Compound	Space group	System	Theory	Remark	Result
Sr7CaPt2O12	R32	at 600 K	r2SCAN	-	κ_lat (a axis) 2.0 W/(m·K); LTC along the b-axis 2.0 W/(m·K); c-axis phonon thermal conductivity kph 2.5 W/(m·K)
Li8NbO6	P-1	at 300 K	r2SCAN	-	κ_lat (a axis) 4.0 W/(m·K); LTC along the b-axis 4.0 W/(m·K); c-axis phonon thermal conductivity kph 4.3 W/(m·K)
GdMnGe2O7	Cmme	at 600 K	r²SCAN+U	-	κ_lat (a axis) 3.2 W/(m·K); LTC along the b-axis 3.2 W/(m·K); c-axis phonon thermal conductivity kph 4.2 W/(m·K)
BaVSi2O7	Cmcm	at 600 K	r²SCAN+U	-	κ_lat (a axis) 4.0 W/(m·K); LTC along the b-axis 1.9 W/(m·K); c-axis phonon thermal conductivity kph 4.2 W/(m·K)
YZn3N3	P63/mmc	at 600 K	r2SCAN	-	κ_lat (a axis) 3.5 W/(m·K); LTC along the b-axis 3.5 W/(m·K); c-axis phonon thermal conductivity kph 2.7 W/(m·K)
NaSrAs	P-62m	at 600 K	r²SCAN+rVV10	-	κ_lat (a axis) 1.3 W/(m·K); LTC along the b-axis 1.3 W/(m·K); c-axis phonon thermal conductivity kph 1.6 W/(m·K)
Al2O3 (alumina)	C2/m	at 600 K	r2SCAN	-	κ_lat (a axis) 13 W/(m·K); LTC along the b-axis 15 W/(m·K); c-axis phonon thermal conductivity kph 9.7 W/(m·K)
ZnMn(CO3)2	R-3	at 600 K	r²SCAN+U	-	lattice thermal conductivity κL 2.9 W/(m·K); lattice thermal conductivity without isotope scattering 2.9 W/(m·K); lattice thermal conductivity κL for 100 nm grains 2.6 W/(m·K); lattice thermal diffusivity 0.83 mm²/s; heat capacity at constant volume (Cv) 3.49 MJ/(m³ K); heat-capacity-weighted anharmonic linewidth (% of frequency) 4.3
CsFe2S3	Cmcm	at 600 K	r²SCAN+rVV10	-	lattice thermal conductivity κL 1.1 W/(m·K); lattice thermal conductivity without isotope scattering 1.1 W/(m·K); lattice thermal conductivity κL for 100 nm grains 0.94 W/(m·K); lattice thermal diffusivity 0.64 mm²/s; heat capacity at constant volume (Cv) 1.63 MJ/(m³ K); heat-capacity-weighted anharmonic linewidth (% of frequency) 4.8
CoMn(PO4)2	P21/m	at 600 K	r²SCAN+U	-	lattice thermal conductivity κL 3.1 W/(m·K); lattice thermal conductivity without isotope scattering 3.1 W/(m·K); lattice thermal conductivity κL for 100 nm grains 2.6 W/(m·K); lattice thermal diffusivity 0.96 mm²/s; heat capacity at constant volume (Cv) 3.22 MJ/(m³ K); heat-capacity-weighted anharmonic linewidth (% of frequency) 3.9
ErAsSe	Pnma	at 600 K	r2SCAN	metallic, and in good metals electrons carry most of the heat; the lattice part leaves out scattering by electrons, so may be too high	lattice thermal conductivity κL 2.7 W/(m·K); lattice thermal conductivity without isotope scattering 2.7 W/(m·K); lattice thermal conductivity κL for 100 nm grains 2.3 W/(m·K); lattice thermal diffusivity 1.4 mm²/s; heat capacity at constant volume (Cv) 1.89 MJ/(m³ K); heat-capacity-weighted anharmonic linewidth (% of frequency) 1.8
Cd3Zn2TeSe4	Imm2	at 300 K	r²SCAN+rVV10	-	κ_lat (a axis) 3.4 W/(m·K); LTC along the b-axis 2.5 W/(m·K); c-axis phonon thermal conductivity kph 2.8 W/(m·K)